With r²SCAN with spin–orbit coupling, we obtain for positive charge carriers (holes) in PrP₅ (space group #11) (remark: The undoped crystal's own electrons and holes change the coefficient by 10 μV/K or more up to 10¹⁸ per cm³ at 300 K, up to 10²⁰ at 600 K and up to 10²⁰ at 900 K, and the second set's often at heavier doping and lower temperature too. Those values, of which some even have their sign reversed, hang on the gap, and on giving electrons and holes the same relaxation time. r2SCAN usually makes a gap too narrow. In the DFT code and without spin-orbit coupling, HSE06 gives these bands a gap of 0.53 eV) a highest power factor over relaxation time (300 K) of 6.1 ×10¹⁰ W/(m K² s), a highest power factor over relaxation time (600 K) of 19 ×10¹⁰ W/(m K² s) and a highest power factor over relaxation time (900 K) of 30 ×10¹⁰ W/(m K² s).
Calculations on electrons in Cu2ZnSiTeS3 (space group Cm) with r²SCAN with spin–orbit coupling yield a highest power factor over relaxation time (with a coefficient of at least 100 microvolt per K, 300 K) of 3.6 ×10¹⁰ W/(m K² s), a highest power factor over relaxation time (with a coefficient of at least 100 microvolt per K, 600 K) of 15 ×10¹⁰ W/(m K² s) and a highest power factor over relaxation time (with a coefficient of at least 100 microvolt per K, 900 K) of 43 ×10¹⁰ W/(m K² s).
With HSE06 with spin–orbit coupling, we obtain for negative charge carriers (e⁻) in ZrCuKSe₃ (space group #63) a highest power factor over relaxation time (300 K) of 22 ×10¹⁰ W/(m K² s), a highest power factor over relaxation time (600 K) of 42 ×10¹⁰ W/(m K² s) and a highest power factor over relaxation time (900 K) of 54 ×10¹⁰ W/(m K² s).
Calculations on positive charge carriers (holes) in MgBa₂S₃ (space group #62) with HSE06 with spin–orbit coupling yield a highest power factor over relaxation time (300 K) of 5.4 ×10¹⁰ W/(m K² s), a highest power factor over relaxation time (600 K) of 12 ×10¹⁰ W/(m K² s) and a highest power factor over relaxation time (900 K) of 17 ×10¹⁰ W/(m K² s).
With r²SCAN with spin–orbit coupling, we obtain for negative charge carriers (e⁻) in CuZrSiP (space group #129) (remark: The undoped crystal's own electrons and holes change the coefficient by 10 μV/K or more up to 10²¹ per cm³ at 300 K, up to 10²¹ at 600 K and up to 10²¹ at 900 K, and the second set's often at heavier doping and lower temperature too. Those values hang on the overlap, and on giving electrons and holes the same relaxation time. r2SCAN can close a real gap. HSE06 gives these bands no gap) a highest power factor over relaxation time (900 K) of 5.7 ×10¹⁰ W/(m K² s).
With HSE06 with spin–orbit coupling, we obtain for negative charge carriers (e⁻) in Zn₃Cs₂S₄ (space group #72) a highest power factor over relaxation time (600 K) of 16 ×10¹⁰ W/(m K² s).
Calculations on negative charge carriers (e⁻) in LaIrSi-type PtBaAs with HSE06 with spin–orbit coupling yield a highest power factor over relaxation time (300 K) of 3.9 ×10¹⁰ W/(m K² s), a highest power factor over relaxation time (600 K) of 7.1 ×10¹⁰ W/(m K² s) and a highest power factor over relaxation time (900 K) of 7.8 ×10¹⁰ W/(m K² s).
With HSE06 with spin–orbit coupling, we obtain for negative charge carriers (e⁻) in CuSCN (space group #186) a highest power factor over relaxation time (300 K) of 27 ×10¹⁰ W/(m K² s), a highest power factor over relaxation time (600 K) of 57 ×10¹⁰ W/(m K² s) and a highest power factor over relaxation time (900 K) of 83 ×10¹⁰ W/(m K² s).